3R-cuprous chromite was studied in r2SCAN+U, where its ρ_calc equals 5.60 g/cm³ and its ΔE vs. competing phases equals -59 meV per atom.
Within r2SCAN+rVV10, Al0.67Si0.24Zr0.09O0.92N0.5 glass (remark: a learned potential made the glass) is found to have a volumetric mass density of 3.289 g/cm³, a Young's modulus (Y) of 168.207 GPa, a mean cation coordination number of 4.424, an average distance between bonded atoms of 1.850 angstrom and an energy of formation ΔEf of -2.465 eV per atom.
Within r2SCAN+rVV10, Zr3Zn3N (No. 227) is found to have a ρ_calc of 7.36 g/cm³, a ΔE vs. competing phases of -23 meV per atom, a crystal binding energy relative to isolated atoms of 4.85 eV per atom and a total density of states (TDOS) at EF of 0.53 per eV per atom.
In the lab, AgF (Fm-3m) shows a density of 7.076 g/cm³ (293 K) and a cohesive energy of 571 kJ/mol, or 2.96 eV per atom (heats of formation). Within r2SCAN+rVV10, silver(I) fluoride (No. 194) is found to have a ρ_calc of 7.66 g/cm³, a ΔE vs. competing phases of -14 meV per atom and a crystal binding energy relative to isolated atoms of 3.20 eV per atom.